r2SCAN run on Co2Pd6Cu (P-6m2, no. 187) finished: unit cell volume = 126.4 Å³, number of formula units Z = 1, volume per atom = 14.04 Å³
MACE-MPA-0 (machine-learned potential) run on Mn2AuC (R-3m, no. 166) finished: unit-cell volume (hexagonal axes) = 147.8 Å³, number of atoms in the cell = 12
r2SCAN run on NaSrBe2Ni6ScAl13O36 (Pm, no. 6) finished: cell volume (60 atoms) = 550.2 Å³
r2SCAN run on Ca5Bi2O2 (P4/mmm, no. 123) finished: unit cell volume = 217.8 Å³, number of formula units Z = 1
r2SCAN run on SbB2O4F (P32) finished: unit cell volume (Z = 3) = 253.4 Å³
SevenNet-0+D3(BJ) (machine-learned potential) run on chalcopyrite CuBS2 finished: volume of the unit cell = 219.8 Å³, number of formula units Z = 4
r2SCAN+rVV10 run on Cs2NdDySe2S2 (Pm, no. 6) finished: cell volume V (8 atoms) = 250.2 Å³, volume per atom = 31.28 Å³
PET-MAD-S 1.6 (machine-learned potential) run on RbKAuAs (Ama2, no. 40) finished: conventional cell volume = 500.8 Å³, number of atoms in the cell = 16
r2SCAN run on YCoGe (P4/nmm, no. 129) finished: cell volume (6 atoms) = 108.0 Å³
OFR2 run on Tm2CdS4 (Fd-3m, no. 227) finished: cell volume = 1344 Å³, number of atoms in the cell = 56, volume per atom = 24.00 Å³
GAM run on Hf4InGa (Cmmm, no. 65) finished: cell volume = 254.0 Å³, number of formula units Z = 2
r2SCAN run on BaPd3O4 (Pm-3n) finished: unit cell volume (16 atoms) = 213.1 Å³
PET-OMat-S (machine-learned potential) run on AgZrS2 (R3m, no. 160) finished: unit cell volume (hexagonal axes, 12 atoms) = 234.7 Å³
SevenNet-l3i5 (machine-learned potential) run on V3Se4 (C2/m, no. 12) (remark: not the ground state) finished: volume of the conventional unit cell (Z = 2) = 253.6 Å³
r2SCAN run on YSc3O6 (Pmn21, no. 31) finished: cell volume V (20 atoms) = 221.2 Å³, volume per atom = 11.06 Å³
LDA run on barium plumbate (R-3, no. 148) finished: conventional cell volume (hexagonal axes) = 512.8 Å³, number of atoms in the cell = 30